Compound  Space group  System  Method  Result
LaMoN2  P4/mmm  -  r²SCAN  bulk modulus 191 GPa
Co₂RuAl₃ intermetallic  P4/mmm  -  mBEEF  calculated band gap 0.00 eV
calcium holmium sulfide (CaHo₂S₄)  Pnma  -  r²SCAN  formation energy -2.43 eV per atom
La₃Rh₄Sn₂ intermetallic  C2/m  -  r²SCAN  electrons per atom (filled shells, La 5d) 2.0; band centre from the Fermi level (filled shells, La 5d) -2.32 eV; electrons per atom (filled shells, La 4f) 0.2; band centre from the Fermi level (filled shells, La 4f) -1.70 eV; electrons per atom (filled shells, Rh 4d) 8.4; band centre from the Fermi level (filled shells, Rh 4d) -2.26 eV
platinum aluminum gallium germanide (Pt₄AlGa₃Ge₄)  P4̄3m  +2% uniaxial strain along [001]  CHGNet 0.3.0 (machine-learned potential)  energy relative to the unstrained cell -0.287 meV/atom; uniaxial stress, positive in tension -0.393 GPa
barium titanium gallium nitride (BaTi₅GaN₂)  P4/mmm  -  r²SCAN  density 4.77 g/cm³; energy above competing phases 319 meV/atom; cohesive energy 5.03 eV/atom; states at Fermi level 0.74 per eV per atom
manganese aluminum silicide (MnAl₂Si)  P6₃/mmc  -  r²SCAN  field gradient Vzz (Mn) -1.00 ×10²¹ V/m²; field gradient's asymmetry (Mn) 0.87; quadrupole coupling size (Mn) 7.94 MHz; highest NQR line (Mn) 2.15 MHz; field gradient Vzz (Al) -0.69 ×10²¹ V/m²; field gradient's asymmetry (Al) 0.01
silver rhodium silicide (AgRh₂Si)  P4/mmm  -  GGA-PBEsol  volume 13.8 Å³ per atom